Simulation summary

Formula  Space group  Method  Volume [Å³/atom]
GaAl2P2Sb  I-4m2  PBEsol  23.0